When trigonal ordered ZnS0.375Se0.125Te0.5 (P3m1, trigonal) is calculated with Stillinger-Weber (force field), the unit cell volume (16 atoms) is 393.6 Å³.
We ran r2SCAN on monoclinic intermetallic Fe2Co2Al7 (C2/m, monoclinic) and found that its unit cell volume is 291.1 Å³ and its number of formula units Z is 2.
When hexagonal CdBaOSe (P63mc, hexagonal) is calculated with r2SCAN, the unit cell volume (Z = 2) is 204.2 Å³.
When Mg2Pt3As (R-3m) is calculated with SevenNet-0 (machine-learned potential), the unit cell volume (hexagonal axes, Z = 3) is 315.2 Å³.
When tetragonal ruthenium hafnium silicide Ru2HfSi (P4/mmm, tetragonal) is calculated with PBEsol, the unit cell volume is 57.23 Å³ and the number of atoms in the cell is 4.
When orthorhombic ordered LaScHf0.5Zr0.5Pt2 (C222, orthorhombic) is calculated with HSE06, the unit cell volume is 460.3 Å³, the number of atoms in the cell is 20 and the volume per atom is 23.02 Å³.
We ran PBE on tetragonal silicon dicarbodiimide (Si(CN2)2) (P-4n2, tetragonal) and found that its unit cell volume is 283.2 Å³ and its number of atoms in the cell is 14.
We ran rVV10 on tetragonal nickel iron sulfide NiFeS2 (P-4m2, tetragonal) and found that its unit cell volume is 67.77 Å³ and its number of formula units Z is 1.
When γ-lithium aluminum oxide is calculated with r2SCAN, the unit cell volume (Z = 4) is 166.2 Å³.
When monoclinic ordered Hg0.75Zn0.25S (Cm, monoclinic) is calculated with MACE-MPA-0 (machine-learned potential), the unit cell volume (16 atoms) is 403.1 Å³.
We ran MACE-MPA-0 (machine-learned potential) on tetragonal dicopper antimonide (Cu2Sb) (P4/nmm, tetragonal) and found that its unit cell volume is 98.96 Å³ and its number of atoms in the cell is 6.
When rhombohedral B2SbAs (R3m, rhombohedral) is calculated with PBEsol, the unit cell volume (hexagonal axes) is 378.1 Å³, the number of formula units Z is 6 and the volume per atom is 15.75 Å³.
We ran PBEsol on tetragonal intermetallic Ca2HfMnBi4 (P-4m2, tetragonal) and found that its unit cell volume (Z = 1) is 215.1 Å³ and its volume per atom is 26.89 Å³.
We ran rVV10 on tetragonal GST124 (GeSb2Te4) (I-4m2, tetragonal) and found that its unit cell volume is 466.6 Å³ and its number of formula units Z is 2.
When cubic cesium potassium selenide CsKSe (F-43m, cubic) is calculated with PBEsol, the unit cell volume is 513.0 Å³ and the number of formula units Z is 4.
We ran r2SCAN on hexagonal SRO (SrRuO3) (P63/mmc, hexagonal) and found that its unit cell volume (Z = 4) is 252.6 Å³.
We ran PBE on trigonal GaSrSiH (P3m1, trigonal) and found that its unit cell volume (4 atoms) is 75.95 Å³.
We ran PBE on hexagonal titanium beryllium silicide TiBeSi (P63/mmc, hexagonal) and found that its unit cell volume (Z = 2) is 76.14 Å³.
When monoclinic intermetallic TaV3CrRh (Pm, monoclinic) is calculated with HSE06, the unit cell volume is 81.75 Å³, the number of atoms in the cell is 6 and the volume per atom is 13.63 Å³.
When orthorhombic barium zinc fluoride (BaZnF4) (Cmc21, orthorhombic) is calculated with r2SCAN, the unit cell volume is 355.7 Å³ and the number of atoms in the cell is 24.
When Hf2Ti2CN (Pm) is calculated with MACE-MPA-0 (machine-learned potential), the unit cell volume (Z = 1) is 85.98 Å³.
We ran MACE-MPA-0 (machine-learned potential) on tetragonal tantalum tetraiodide (TaI4) (P4/mcc, tetragonal) and found that its unit cell volume is 454.6 Å³ and its number of formula units Z is 2.
When ZnGePAs (R3m) is calculated with PET-OMat-S (machine-learned potential), the unit cell volume (hexagonal axes, Z = 3) is 267.5 Å³ and the volume per atom is 22.29 Å³.
When trigonal intermetallic Ni3CuAl6 (P3m1, trigonal) is calculated with MACE-MPA-0 (machine-learned potential), the unit cell volume is 140.1 Å³ and the number of formula units Z is 1.